Simulation summary

PCl7 [P-42_1m, tetragonal] by r2SCAN+rVV10 → enthalpy of formation -0.67 eV/atom
C12H24INaO6 [R-3, rhombohedral] by r2SCAN+rVV10 → enthalpy of formation -0.39 eV/atom
NbTi3CN3 [P4/mmm, tetragonal] by optB88-vdW (remark: doubtful: it includes the strain energy of another functional's geometry) → enthalpy of formation -1.58 eV/atom
BiAsO3 [P2_1/c, monoclinic] by r²SCAN → enthalpy of formation -1.34 eV/atom
cadmium gold aluminum sulfide (Cd2AuAlS4) [I-42m, tetragonal] by r²SCAN → enthalpy of formation -0.76 eV/atom
MgMoSe4 [P2/c] by WC → enthalpy of formation -0.49 eV/atom
La3Pd2Sn4 intermetallic [C2/m, monoclinic] by r2SCAN+SOC (remark: doubtful: it includes the strain energy of another functional's geometry) → enthalpy of formation -0.91 eV/atom
AlGa3NP3 [Amm2, orthorhombic] by GAM → enthalpy of formation -0.14 eV/atom
AuNaHPS4 [P1, triclinic] by r²SCAN → enthalpy of formation -0.48 eV/atom
Y6Al2O [Fm-3m] by r²SCAN → enthalpy of formation -0.86 eV/atom
BaReO4F [C2/m] by r²SCAN → enthalpy of formation -2.55 eV/atom
Y4Ru3Rh intermetallic [Pmmm, orthorhombic] by r²SCAN → enthalpy of formation -0.45 eV/atom
Ca5Al2Bi6 intermetallic [Pbam, orthorhombic] by r2SCAN+rVV10 → enthalpy of formation -0.76 eV/atom
bismuth rhodium sulfide (BiRhS) [P2_13, cubic] by r²SCAN → enthalpy of formation -0.50 eV/atom
Al2InNAs2 [Cm, monoclinic] by r²SCAN → enthalpy of formation -0.53 eV/atom
indium gallium vanadium oxide (InGaVO4) [Imma, orthorhombic] by r²SCAN → enthalpy of formation -2.02 eV/atom
NbVMoRu intermetallic [P4mm, tetragonal] by r²SCAN → enthalpy of formation -0.24 eV/atom
cesium protactinium neptunium selenide (Cs3PaNp2Se6) [C2/m, monoclinic] by r2SCAN+rVV10 → enthalpy of formation -1.72 eV/atom
MoTi3CN [Amm2, orthorhombic] by vdW-DF2 (remark: doubtful: it includes the strain energy of another functional's geometry) → enthalpy of formation -0.77 eV/atom
NbMoAl6 intermetallic [P4/mmm, tetragonal] by HSE → enthalpy of formation -0.41 eV/atom
Mg2Zn3Al intermetallic [R-3m, rhombohedral] by PET-MAD-S 1.6 (machine-learned potential) → enthalpy of formation -0.12 eV/atom
RaSr2Hg6As6 [P-31m] by SCAN (remark: doubtful: it includes the strain energy of another functional's geometry) → enthalpy of formation -0.48 eV/atom
V3Rh7 intermetallic [C2/m, monoclinic] by r²SCAN → enthalpy of formation -0.40 eV/atom
calcium magnesium oxide (Ca6Mg2O) [Fm-3m, cubic] by HSE (remark: doubtful: it includes the strain energy of another functional's geometry) → enthalpy of formation -0.63 eV/atom